Compound; Symmetry; Method; Result
CuC10O2N2H8S2; P-1; r²SCAN+rVV10; "field gradient Vzz (N) 5.52 ×10²¹ V/m²; field gradient's asymmetry (N) 0.71; quadrupole coupling size (N) 2.73 MHz; highest NQR line (N) 2.54 MHz; field gradient Vzz (Cu) 7.05 ×10²¹ V/m²; field gradient's asymmetry (Cu) 0.85"
CaBi2FeO6; R3; r²SCAN+U; "field gradient Vzz (Ca) 1.95 ×10²¹ V/m²; field gradient's asymmetry (Ca) 0.08; quadrupole coupling size (Ca) 1.93 MHz; highest NQR line (Ca) 0.413 MHz; field gradient Vzz (Fe) 2.16 ×10²¹ V/m²; field gradient's asymmetry (Fe) 0.39"
CaPt2Si2Zn; P-3m1; r2SCAN; "field gradient Vzz (Ca) -0.62 ×10²¹ V/m²; field gradient's asymmetry (Ca) 0.00; quadrupole coupling size (Ca) 0.608 MHz; highest NQR line (Ca) 0.130 MHz; field gradient Vzz (Zn) 2.77 ×10²¹ V/m²; field gradient's asymmetry (Zn) 0.00"
MnFeIr4Ga2; P4/mmm; r2SCAN; "field gradient Vzz (Mn) -0.23 ×10²¹ V/m²; field gradient's asymmetry (Mn) 0.00; quadrupole coupling size (Mn) 1.80 MHz; highest NQR line (Mn) 0.539 MHz; field gradient Vzz (Fe) 0.37 ×10²¹ V/m²; field gradient's asymmetry (Fe) 0.00"
NaBa3Os2O9; P63/mmc; r2SCAN; "field gradient Vzz (Na) 0.10 ×10²¹ V/m²; field gradient's asymmetry (Na) 0.00; quadrupole coupling size (Na) 0.251 MHz; highest NQR line (Na) 0.125 MHz"
Y2FeAuC; P4/mmm; r2SCAN; "field gradient Vzz (Y) -16.1 ×10²¹ V/m²; field gradient's asymmetry (Y) 0.15; field gradient Vzz (Fe) -12.6 ×10²¹ V/m²; field gradient's asymmetry (Fe) 0.00; field gradient Vzz (C) -2.13 ×10²¹ V/m²; field gradient's asymmetry (C) 0.00"
Cl2MnO6Sb4; P212121; r²SCAN+U; "field gradient Vzz (Mn) -4.61 ×10²¹ V/m²; field gradient's asymmetry (Mn) 0.87; quadrupole coupling size (Mn) 36.8 MHz; highest NQR line (Mn) 9.95 MHz"
AuInTi; P63/mmc; r2SCAN; "field gradient Vzz (Ti) 1.16 ×10²¹ V/m²; field gradient's asymmetry (Ti) 0.00; quadrupole coupling size (Ti) 6.93 MHz; highest NQR line (Ti) 1.48 MHz; field gradient Vzz (In) 4.83 ×10²¹ V/m²; field gradient's asymmetry (In) 0.00"
HfPdAg; Cmcm; r2SCAN; "field gradient Vzz (Hf) 5.18 ×10²¹ V/m²; field gradient's asymmetry (Hf) 0.14; quadrupole coupling size (Hf) 422 MHz; highest NQR line (Hf) 90.3 MHz; field gradient Vzz (Pd) -7.35 ×10²¹ V/m²; field gradient's asymmetry (Pd) 0.33"
Cu3NiSe4; P-43m; r2SCAN; "field gradient Vzz (Cu) 0.82 ×10²¹ V/m²; field gradient's asymmetry (Cu) 0.00; quadrupole coupling size (Cu) 4.36 MHz; highest NQR line (Cu) 2.18 MHz; field gradient Vzz (Se) 3.11 ×10²¹ V/m²; field gradient's asymmetry (Se) 0.39"
BaSnCl6; Cc; r²SCAN+rVV10; "field gradient Vzz (Ba) 4.99 ×10²¹ V/m²; field gradient's asymmetry (Ba) 0.40; quadrupole coupling size (Ba) 28.5 MHz; highest NQR line (Ba) 14.6 MHz; field gradient Vzz (Sn) 3.08 ×10²¹ V/m²; field gradient's asymmetry (Sn) 0.39"
CrIr4V3; Cmmm; r2SCAN; "field gradient Vzz (Cr) -1.63 ×10²¹ V/m²; field gradient's asymmetry (Cr) 0.93; quadrupole coupling size (Cr) 5.91 MHz; highest NQR line (Cr) 3.36 MHz"
Rb2SbBr6 (rubidium hexabromoantimonate(IV)); Fm-3m; r²SCAN+rVV10; "field gradient Vzz (Rb) 0.00 ×10²¹ V/m²; field gradient Vzz (Sb) 0.00 ×10²¹ V/m²; field gradient Vzz (Br) 36.9 ×10²¹ V/m²; field gradient's asymmetry (Br) 0.00; quadrupole coupling size (Br) 275 MHz; highest NQR line (Br) 138 MHz"
Ca2InIr4Sn3; P-4m2; r2SCAN; "field gradient Vzz (Ca) 0.90 ×10²¹ V/m²; field gradient's asymmetry (Ca) 0.01; quadrupole coupling size (Ca) 0.883 MHz; highest NQR line (Ca) 0.189 MHz; field gradient Vzz (In) -2.87 ×10²¹ V/m²; field gradient's asymmetry (In) 0.00"
TiAsS; Immm; r2SCAN; "field gradient Vzz (Ti) 2.06 ×10²¹ V/m²; field gradient's asymmetry (Ti) 0.48; quadrupole coupling size (Ti) 12.3 MHz; highest NQR line (Ti) 2.57 MHz; field gradient Vzz (As) 16.7 ×10²¹ V/m²; field gradient's asymmetry (As) 0.47"
ClK3Te; P21/m; r²SCAN+rVV10; "field gradient Vzz (Te) -7.63 ×10²¹ V/m²; field gradient's asymmetry (Te) 0.67; field gradient Vzz (Cl) 1.61 ×10²¹ V/m²; field gradient's asymmetry (Cl) 0.82; quadrupole coupling size (Cl) 3.18 MHz; highest NQR line (Cl) 1.76 MHz"
Cu2FeGaO4; P-3m1; r²SCAN+U; "field gradient Vzz (Cu) -8.06 ×10²¹ V/m²; field gradient's asymmetry (Cu) 0.00; quadrupole coupling size (Cu) 42.9 MHz; highest NQR line (Cu) 21.4 MHz; field gradient Vzz (Fe) 2.62 ×10²¹ V/m²; field gradient's asymmetry (Fe) 0.04"
MnNbNi9V; R3m; r2SCAN; "field gradient Vzz (Nb) -3.10 ×10²¹ V/m²; field gradient's asymmetry (Nb) 0.00; quadrupole coupling size (Nb) 24.0 MHz; highest NQR line (Nb) 3.99 MHz; field gradient Vzz (V) -1.83 ×10²¹ V/m²; field gradient's asymmetry (V) 0.00"
AgTaF6 (silver hexafluorotantalate); P42/mcm; r2SCAN; "field gradient Vzz (Ag) 1.60 ×10²¹ V/m²; field gradient's asymmetry (Ag) 0.00; field gradient Vzz (Ta) 4.00 ×10²¹ V/m²; field gradient's asymmetry (Ta) 0.29; quadrupole coupling size (Ta) 306 MHz; highest NQR line (Ta) 65.1 MHz"
Cu2In9La3; Immm; r2SCAN; "field gradient Vzz (Cu) -0.83 ×10²¹ V/m²; field gradient's asymmetry (Cu) 0.12; quadrupole coupling size (Cu) 4.43 MHz; highest NQR line (Cu) 2.22 MHz"
Ni2RuRh; I-4m2; r2SCAN; "field gradient Vzz (Ru) 0.92 ×10²¹ V/m²; field gradient's asymmetry (Ru) 0.00; quadrupole coupling size (Ru) 10.3 MHz; highest NQR line (Ru) 3.08 MHz; field gradient Vzz (Rh) -0.24 ×10²¹ V/m²; field gradient's asymmetry (Rh) 0.00"
B12KY; Fm-3m; r2SCAN; "field gradient Vzz (K) 0.00 ×10²¹ V/m²; field gradient Vzz (Y) 0.00 ×10²¹ V/m²; field gradient Vzz (B) -1.23 ×10²¹ V/m²; field gradient's asymmetry (B) 0.34; quadrupole coupling size (B) 1.21 MHz; highest NQR line (B) 0.617 MHz"
Sr3YMg4; P4/mmm; r2SCAN; "field gradient Vzz (Y) 4.96 ×10²¹ V/m²; field gradient's asymmetry (Y) 0.00"
Ag2AsLiSe4; I-4; r²SCAN+rVV10; "field gradient Vzz (Li) -0.04 ×10²¹ V/m²; field gradient's asymmetry (Li) 0.00; quadrupole coupling size (Li) 0.039 MHz; highest NQR line (Li) 0.019 MHz; field gradient Vzz (As) -0.101 ×10²¹ V/m²; field gradient's asymmetry (As) 0.00"